At the DFT-r2SCAN level, NaBS2 (space group R-3c) shows a conventional cell volume (hexagonal axes) of 1467 Å³ and a number of atoms in the cell of 72. At the DFT-r2SCAN level, Be (space group P6_3/mmc, No. 194) shows a conventional cell volume (2 atoms) of 15.82 Å³. At the r2SCAN+rVV10 level, the Rh-Ni-Zn compound RhNiZn2 (space group P4/mmm, No. 123) shows a conventional cell volume of 49.48 Å³ and a number of formula units Z of 1. According to HSE06+D3, C10H6Se2 (space group P-1) has a conventional cell volume of 439.7 Å³ and a number of atoms in the cell of 36. According to DFT-HSE06, indium oxide (InO) (space group I4/mmm, No. 139) has a conventional cell volume of 145.7 Å³, a number of formula units Z of 4 and a volume per atom of 18.21 Å³. According to HSEsol, Y6TeO12 (space group R-3, No. 148) has a conventional cell volume (hexagonal axes, 57 atoms) of 751.5 Å³. According to DFT-r2SCAN, VNi3 (space group P63/mmc) has a conventional cell volume of 86.92 Å³, a number of formula units Z of 2 and a volume per atom of 10.87 Å³. At the DFT-r2SCAN level, KCuSc2S4 (space group P21/m) shows a conventional cell volume of 330.6 Å³ and a number of atoms in the cell of 16. At the DFT-r2SCAN level, hafnium zirconium niobium nitride (HfZrNbN3) (space group I4mm, No. 107) shows a conventional cell volume (12 atoms) of 138.1 Å³. According to MACE-MPA-0 (machine-learned potential), AlGaNSb (space group Pmm2, No. 25) (remark: doubtful: it relaxed to a cell whose proportions differ from the given one's by over 8%) has a conventional cell volume of 73.98 Å³ and a number of atoms in the cell of 4. At the HSE12s level, NbZrCGe (space group P-6m2) shows a conventional cell volume (8 atoms) of 120.8 Å³. At the DFT-PBEsol level, lanthanum aluminum indium nitride (La6AlInN2) (space group Fm-3m, No. 225) shows a conventional cell volume of 1028 Å³ and a number of formula units Z of 4.